Computed values

Y2Au (Pnma), Cd substituting for Au, 1 in 8 by hybrid DFT (HSE06) (remark: doubtful: it includes the strain energy of another functional's geometry) -> energy of substitution 1.36 eV
Y2TeS2 (P-3m1, #164) by DFT (r2SCAN) -> average volume per atom 26.6 Å³ per atom
ZrGeF6 (P2/c, #13) by r²SCAN+rVV10 -> exfoliation energy normalised by in-plane area 19.1 meV Å⁻², exfoliation energy E_exf 48 meV/atom, interlayer binding energy without relaxation of the isolated layer 23.1 meV Å⁻², monolayer E_vac − E_VBM 7.63 eV, monolayer electron affinity χ 2.42 eV
Mg2Zr2Pd3 (R3m, #160) by DFT (r2SCAN) -> unscreened Drude plasma energy 2.21 eV, lowest unscreened intraband plasma energy over electric-field directions 2.14 eV, lowest plasmon energy ħω_pl 12.90 eV, plasmonic quality factor −ε_1/ε_2 at 633 nm 0.00, solar absorptance of an opaque sample 43 %, visible transmittance T_vis at a film thickness of 10 nm 30 %
CoF3 (C2/c) by GW (G0W0@r²SCAN) -> calculated band gap 2.71 eV
Gd5CuBi3 (P63/mcm) by r²SCAN+rVV10 -> nearest-neighbour bond length d(Gd–Cu) 2.89 Å, nearest-neighbour bond length d(Gd–Bi) 3.18 Å, d_NN(Gd–Gd) 3.23 Å
Ba4Sn3O10 (I4/mmm, #139), at a temperature of 300 K by DFT (r2SCAN) -> lattice contribution to the thermal conductivity along a within one grain of size 100 nm 4.8 W m-1 K-1, intragrain lattice thermal conductivity along b for a grain size of 100 nm 4.8 W m-1 K-1, c-axis lattice thermal conductivity of a single 100 nm grain 1.9 W m-1 K-1
MgNpCl6 (R-3, #148) by hybrid DFT (HSE06) -> calculated band gap 3.36 eV
MnRh4Al5 (P4/mmm, #123) by DFT (r2SCAN) -> magnetic moment 0.28 μB per atom
Cu2NiSiSe4 (Fmm2, #42) by DFT (r2SCAN) -> formation enthalpy -0.34 eV/atom
non-crystalline (Si0.65Ge0.35)O2 by r²SCAN+rVV10 (remark: a learned potential made the glass) -> dens. 2.76 g/cm^3
HoNi2B2 (C2/c, #15) by DFT (r2SCAN) -> interband ε_2 at 0.5 eV 57, interband ε_2 at 0.75 eV 42, interband ε_2 at 1 eV 32, interband ε_2 at 1.25 eV 22, interband ε_2 at 1.5 eV 22, interband ε_2 at 2 eV 15